Calculated properties

Within SevenNet-0 (machine-learned potential), CrWTiHf$_{2}$N$_{5}$ (Imm2) is found to have a unit cell volume of 209.6 Å³ and a number of formula units Z of 2.

Within r2SCAN, Nb$_{4}$AlSiC$_{2}$ (P$\bar{6}$m2) is found to have a unit cell volume (Z = 1) of 113.9 Å³.

ClO$_{2}$F$_{3}$ (Pnma) was studied in r2SCAN, where its unit cell volume (24 atoms) equals 338.2 Å³.

Within SCAN, β-SnTe is found to have a unit cell volume of 253.4 Å³, a number of atoms in the cell of 8 and a volume per atom of 31.67 Å³.

PaS (Fm$\bar{3}$m) was studied in r2SCAN, where its unit cell volume equals 168.4 Å³ and its number of atoms in the cell equals 8.

Within r2SCAN, Ca$_{2}$LaH$_{7}$ (Immm) is found to have a unit cell volume of 249.0 Å³ and a number of formula units Z of 2.

YBiO2Cl2 (P4mm) was studied in r²SCAN+rVV10, where its unit cell volume equals 104.9 Å³ and its number of atoms in the cell equals 6.

Within PET-OMAD-S (machine-learned potential), C15 Au$_{2}$Na is found to have a unit cell volume (Z = 8) of 473.7 Å³.